DFT results

Compound, Space group, Functional, Real part of the dielectric constant at a wavelength of 633 nm, Imaginary part of the dielectric function at 633 nm
Mo₂NiPt, Pmmn, DFT (r2SCAN), 6.1, 33
ScNb₂Pt₉, P4/mmm, DFT (r2SCAN), 21, 35
Ta₂WBe₂, P4/mbm, DFT (r2SCAN), 0.12, 18
Sc2Pd, Pnma, DFT (r2SCAN), -2.5, 15
La₃Mg₄Rh₄, Immm, DFT (r2SCAN), -4.2, 26
SrRhZnGa, R3m, DFT (r2SCAN), -4.3, 7.8
Mo₅B₂As, I4/mcm, DFT (r2SCAN), -10, 16
Co₂RuInC, P4/mmm, DFT (r2SCAN), 1.1, 22
La6In2CO, Fm-3m, DFT (r2SCAN), -4.1, 19
YMgCuAu, F4̄3m, DFT (r2SCAN), -8.6, 5.6
Fr2VI6, R-3m, r2SCAN+U+rVV10, 3.7, 0.65
Y₂Ir₄GaSi₃, P4̄m2, DFT (r2SCAN), -1.1, 20
Ba₅Ge₄, C2/m, DFT (r2SCAN), 5.8, 15
CrIr₃, P6₃/mmc, DFT (r2SCAN), 19, 41
La₆SbTe₃S₂, C2/m, r2SCAN+rVV10, 2.9, 2.6
Sc4RuZn3, P4/mmm, DFT (r2SCAN), 0.96, 16
CaPd₄Sn₆, I4̄2m, DFT (r2SCAN), -3.8, 19
Zr₂Rh₂Cu₂InAl, P4̄m2, DFT (r2SCAN), 7.8, 11
Sr₂Pt₃AlSi₄, P4̄m2, DFT (r2SCAN), -6.5, 11
YNi2Zn4, P42/mnm, DFT (r2SCAN), -7.7, 19
Nb₂V₃Ga, P6₃/mmc, DFT (r2SCAN), -2.2, 27
Ti2MoAu2, Cmmm, DFT (r2SCAN), 6.4, 33
Ta7V6, R-3m, DFT (r2SCAN), 2.2, 33
BaPd₂In₂Ga, P4/mmm, DFT (r2SCAN), -1.4, 21